First-principles data

Crystal; Symmetry; System; Theory; Remark; Result
tetragonal HfTiO4 (hafnium titanate); I-4m2; Hf vacancy (V_Hf); r²SCAN with HSE06 band edges; "further charges may be stable; By its imaginary polar vibration the perfect crystal would distort at 0 K, and these numbers are for the undistorted form"; "(+2/+1) double donor level above the valence band 0.81 eV; (+2/+1) double donor level below the conduction band 2.95 eV; (+1/-4) transition level above the valence band 1.17 eV; (+1/-4) transition level below the conduction band 2.60 eV"
monoclinic AsTeSe; C2/m; -; r²SCAN+SOC; The undoped crystal's own electrons and holes change the coefficient by 10 μV/K or more up to 10¹⁹ per cm³ at 600 K and up to 10¹⁹ at 900 K, and the second set's often at heavier doping and lower temperature too. Those values hang on the gap, and on giving electrons and holes the same relaxation time. r2SCAN usually makes a gap too narrow. HSE06 gives these bands a gap of 0.43 eV; "Seebeck coeff. (intrinsic, 3rd most conductive direction, 300 K) -109 uV/K; Seebeck coeff. (intrinsic, 3rd most conductive direction, 600 K) -118 uV/K; Seebeck coeff. (intrinsic, 3rd most conductive direction, 900 K) -163 uV/K"
monoclinic CuSrSi2; P21/m; -; r2SCAN; -; "Im ε_inter at ħω = 0.5 eV 31; Im ε_inter at ħω = 0.75 eV 26; Im ε_inter at ħω = 1 eV 25; Im ε_inter at ħω = 1.25 eV 17; Im ε_inter at ħω = 1.5 eV 17; Im ε_inter at ħω = 2 eV 13"
MnAuZn4; P6/mmm; -; r2SCAN; -; "average atomic basin volume of manganese from Bader analysis 12.3 Å^3; average atomic basin volume of gold from Bader analysis 21.2 Å^3; average atomic basin volume of zinc from Bader analysis 13.6 Å^3"
InAl2Ge2; P-3m1; -; r2SCAN; -; "In 5s orbital occupancy per atom 1.4; In 5s-band center vs. EF (occupied states) -4.13 eV; In 5p orbital occupancy per atom 1.4; In 5p-band center vs. EF (occupied states) -4.52 eV; Al 3p orbital occupancy per atom 1.8; Al 3p-band center vs. EF (occupied states) -4.71 eV"
rhombohedral TiNa2TeO6; R-3; -; MACE-MPA-0 (machine-learned potential); -; "elastic tensor component C44 9.14 GPa; Poisson's ratio νH in the Hill approximation 0.373; vL (polycrystal) 6.405 km/s; transverse elastic wave velocity in the polycrystal 2.881 km/s; Debye temperature (elastic) 429.1 K"
rhombohedral Hf2GeSb; R3m; -; r2SCAN; -; "CIE L* 74; color coordinate a* -1; color parameter b* 2; chroma in the CIE L*a*b* colour space 2"
delta1-lithium zinc phosphate; -; -; HSE06; -; "electronic contribution to the dielectric constant 2.51; refractive index (RI) 1.58; n_max − n_min 0.010; sub-bandgap reflectance 0.051; αe 6.59 Å³ per formula unit"
aragonite CaCO3; Pnma; Li on Ca's site; DD-RSH-CAM; further charges may be stable; "(0/-1) acceptor level above the valence band 2.32 eV; (0/-1) acceptor level below the conduction band 6.74 eV"
rhombohedral Al2Ga2In3P7; R3m; -; r2SCAN; -; "unit-cell edge length a 3.995 Å; c-axis lattice parameter 68.77 Å"
tetragonal AlZn2Ti5; I4/mmm; -; r2SCAN; -; "elastic constant C11 166 GPa; elastic constant C12 89.3 GPa; elastic constant C13 89.6 GPa; elastic constant C33 155 GPa; elastic constant C44 105 GPa; elastic constant C66 87.5 GPa"
tetragonal InSc2MgN; P4/mmm; neutral Sc on the Mg site (Sc_Mg), 30-atom cell, from the pure elements; PBEsol; -; formation enthalpy -1.17 eV
tetragonal LiO2Br; P42/ncm; -; rev-vdW-DF2; -; calculated minimum direct energy gap 1.260 eV
monoclinic AuAg2Ge; C2/c; -; r2SCAN; -; electronic DOS at the Fermi energy 0.30 per eV per atom
tetragonal Al3Ag2; I4/mmm; -; PET-OMat-S (machine-learned potential); -; volume 16.9 Å³ per atom
TbMnMo5S8; P1; -; r2SCAN; 4f moments left out; magnetic moment per atom 0.00 Bohr magnetons per atom